Calculated properties

compound & symmetry & method & result \\
\hline
orthorhombic Cu$_{3}$Ag$_{3}$Sb$_{2}$ & Pmm2 & PET-OMat-S (machine-learned potential) & cell volume V 141.9 Å³; number of formula units Z 1 \\
rhombohedral InLuS$_{2}$ & R$\bar{3}$m & r²SCAN+rVV10 & cell volume V (hexagonal axes) 289.3 Å³; number of atoms in the cell 12; volume per atom 24.11 Å³ \\
HfWSi2 & P4/mmm & PET-OMAD-S (machine-learned potential) & cell volume V (Z = 1) 62.41 Å³ \\
HfZr2TiN2 & Pm & GGA-PBEsol & cell volume V 87.81 Å³; number of formula units Z 1 \\
monoclinic Al$_{2}$PbO$_{4}$ & P2$_{1}$/m & HSE06 hybrid DFT & cell volume V (Z = 2) 166.0 Å³; volume per atom 11.85 Å³ \\
monoclinic MgNa$_{2}$SiO$_{4}$ & Pc & GGA-PBE & cell volume V (16 atoms) 209.1 Å³ \\
trigonal CdO & P3m1 & r2SCAN meta-GGA & cell volume V (Z = 5) 165.2 Å³ \\
triclinic AuAgBr$_{2}$Cl$_{2}$ & P$\bar{1}$ & PET-MAD-S 1.6+D3(BJ) (machine-learned potential) & cell volume V 311.4 Å³; number of atoms in the cell 12 \\
orthorhombic MoTa$_{5}$ & Cmmm & r2SCAN meta-GGA & cell volume V 210.8 Å³; number of atoms in the cell 12 \\
tetragonal Ca$_{3}$BN$_{4}$ & P4/mmm & GGA-PBEsol & cell volume V 110.9 Å³; number of atoms in the cell 8 \\
half-Heusler SnCuMg & - & GGA-PBE & cell volume V (12 atoms) 244.2 Å³; volume per atom 20.35 Å³ \\
RaSr2(PO4)2 & R-3m & r2SCAN meta-GGA & cell volume V (hexagonal axes, 39 atoms) 534.3 Å³ \\
rhombohedral SnSiGe$_{2}$ & R3m & GGA-PBE & cell volume V (hexagonal axes) 309.6 Å³; number of atoms in the cell 12 \\
rhombohedral WS$_{2}$ & - & r²SCAN+D4 & cell volume V (hexagonal axes, Z = 3) 164.1 Å³ \\
rhombohedral K$_{2}$GeAs$_{2}$O$_{6}$ & R$\bar{3}$m & HSE06 hybrid DFT & cell volume V (hexagonal axes) 467.6 Å³; number of formula units Z 3 \\
rhombohedral MoLi$_{3}$O$_{3}$F$_{3}$ & R3 & r²SCAN+D3(BJ)-ATM & cell volume V (hexagonal axes, Z = 3) 301.1 Å³ \\